At the DFT-r2SCAN level, TaPt$_{6}$In [P4/mmm] shows a ⟨V$_{Bader}$⟩(Ta) of 11.5 Å^3, a ⟨V$_{Bader}$⟩(Pt) of 17.1 Å^3 and a ⟨V$_{Bader}$⟩(In) of 13.3 Å^3.
According to DFT-PBEsol, MgZn$_{3}$O$_{4}$ [Pm] (-0.75% axial strain in the [001] direction) has an elastic strain energy of 0.261 meV per atom and a longitudinal stress in uniaxial tension (+) or compression (−) of -0.852 GPa.